We ran r²SCAN+rVV10 on beta-WCl₆ and found that its vibrational free energy at 50 K is 34 meV/atom, its vibrational free energy at 100 K is 29 meV/atom, its vibrational free energy at 200 K is 8 meV/atom, its vibrational free energy at 298 K is -24 meV/atom, its vibrational free energy at 600 K is -162 meV/atom and its vibrational free energy at 1000 K is -404 meV/atom. When Pt₃Cu₄ intermetallic [R3] is calculated with DFT (r2SCAN), the reflectance at 450 nm is 59 %, the reflectance at 550 nm is 62 %, the reflectance at 633 nm is 64 % and the reflectance at 650 nm is 65 %. We ran DFT (r2SCAN) on Cs₃SrAs₂O₆ [P3̄m1] and found that its Cs 5p orbital occupancy per atom is 5.9, its EF-referenced center of mass of the occupied Cs 5p partial DOS is -7.80 eV, its As 4s orbital occupancy per atom is 1.0, its EF-referenced center of mass of the occupied As 4s partial DOS is -7.70 eV, its As 4p orbital occupancy per atom is 1.8 and its EF-referenced center of mass of the occupied As 4p partial DOS is -4.05 eV. We ran DFT (r2SCAN) on ScMgIn₂ intermetallic [P4/mmm] and found that its reflectance at 450 nm is 57 %, its reflectance at 550 nm is 63 %, its reflectance at 633 nm is 63 % and its reflectance at 650 nm is 62 %. When LiBiO₃ (lithium bismuth oxide) [Pccn] is calculated with DFT (r2SCAN), the bulk-to-shear modulus ratio is 1.75, the P-wave velocity VP is 4.84 km/s, the transverse speed of sound is 2.76 km/s, the average acoustic velocity is 3.06 km/s, the Debye temperature θD is 401 K and the minimum lattice thermal conductivity κ_min is 1.1 W m⁻¹ K⁻¹. When (SF₃)(BF₄) [I4̄2m] is calculated with r²SCANh, the magnetization M is 0.00 Bohr magnetons per atom. We ran PET-MAD-S 1.6 (machine-learned potential) on HfTiGe₂O₈ [I4̄] (+1.6% biaxial strain in the (001) plane) and found that its cell volume per atom is 10.1 Å^3/atom. We ran DFT (r2SCAN) on ZrTaAs (zirconium tantalum arsenide) [I4/mmm] and found that its As 4p orbital occupancy per atom is 3.7 and its EF-referenced center of mass of the occupied As 4p partial DOS is -4.79 eV. We ran DFT (r2SCAN) on Ca₃In₂Ga intermetallic [P3̄m1] and found that its reflectance at 450 nm is 56 %, its reflectance at 550 nm is 59 %, its reflectance at 633 nm is 71 % and its reflectance at 650 nm is 70 %. We ran hybrid DFT (HSE06) on Y5AuSe4 [I4/m] and found that its calculated energy band gap is 0.00 eV. When In₂Ga₂BAs₅ [Cm] (+2% uniaxial strain along [100]) is calculated with MACE-MPA-0 (machine-learned potential), the energy relative to the unstrained structure is 2.626 meV/atom and the applied uniaxial stress (σ > 0 for tension) is 1.753 GPa. When Zn2SiO4 [I-42m] is calculated with AM05, the single-crystal elastic constant C13 is 91.26 GPa, the single-crystal elastic constant C33 is 109.6 GPa, the single-crystal elastic constant C44 is 53.04 GPa, the Poisson's ratio (Voigt–Reuss–Hill average) is 0.340, the longitudinal wave velocity of the polycrystalline aggregate is 6.009 km/s and the transverse acoustic velocity vT in polycrystalline form is 2.956 km/s. We ran DFT (r2SCAN) on RbNaSeO3 [P-3m1] and found that its energy offset between the first and second valence bands is 0.00 eV. We ran DFT-PBEsol on Li₄ZrS₄ (lithium zirconium sulfide) [I4̄2m] and found that its single-crystal elastic constant C13 is 18.32 GPa, its single-crystal elastic constant C33 is 29.40 GPa, its single-crystal elastic constant C44 is 10.49 GPa, its Poisson's ratio (Voigt–Reuss–Hill average) is 0.288, its longitudinal wave velocity of the polycrystalline aggregate is 4.550 km/s and its transverse acoustic velocity vT in polycrystalline form is 2.483 km/s. We ran r²SCAN and r²SCAN+rVV10 on SrAu₂SiSe₄ [I222] and found that its static dielectric constant κ is 17.2. We ran DFT (r2SCAN) on In₄HgSeTe₂ [P2/m] and found that its minimum optical phonon frequency ω_min at the Γ point (imaginary modes negative) is 30.66 cm-1.